Computed values

r2SCAN predicts that trigonal TaNbC (tantalum niobium carbide) (P-3m1, #164) has a B0 of 250 GPa. r2SCAN gives rhombohedral V2RuN (vanadium ruthenium nitride) (R3m, #160) a ⟨V_Bader⟩(V) of 8.9 Å3, a ⟨V_Bader⟩(Ru) of 17.5 Å3 and a ⟨V_Bader⟩(N) of 9.2 Å3. PBEsol gives hexagonal N2 S1 Zr3 (P6_3/mmc, #194) a lowest optical-branch frequency at the BZ center (negative for an imaginary mode) of 84.97 1/cm, a phonon-limited basal-plane resistivity at 300 K of 35.37 μΩ cm, a phonon-limited resistivity along the c axis at 300 K of 31.30 μΩ cm, a total EPC strength λ of 0.350 and a conduction-electron mean free path at 300 K of 7.067 nm. r2SCAN gives Ba2In7Ga (P-4m2) an electric field gradient Vzz at Ba of 2.63 ×10²¹ V/m², a Ba-site field-gradient asymmetry parameter of 0.10, an absolute value of the nuclear quadrupole coupling constant of barium of 15.0 MHz, a frequency of the uppermost Ba NQR line of 7.52 MHz, an electric field gradient Vzz at Ga of -6.48 ×10²¹ V/m² and a Ga-site field-gradient asymmetry parameter of 0.00. r2SCAN predicts that orthorhombic Ca-Zn-In compound Ca3Zn2In3 (Cmcm, #63) has a mean atoms-in-molecules (AIM) charge on Ca of 1.36 e, a mean atoms-in-molecules (AIM) charge on Zn of -0.65 e and a mean atoms-in-molecules (AIM) charge on In of -0.92 e. r2SCAN with HSE06 band edges predicts that the Ir3Zn/a-HfSiO4 interface (remark: a learned potential made the glass; doubtful) has a hole injection barrier of 4.063 eV. PBEsol gives Mg2CdHgSe4 (Pm) (+1% biaxial strain in the (100) plane) a lowest optical-branch frequency at the BZ center (negative for an imaginary mode) of 21.67 1/cm. r2SCAN+rVV10 predicts that monoclinic KNaTl2I4 (potassium sodium thallium iodide) (P2/m, #10) has a minimum Na–I interatomic distance of 3.29 angstrom, a minimum K–I interatomic distance of 3.41 angstrom and a minimum Tl–I interatomic distance of 3.44 angstrom.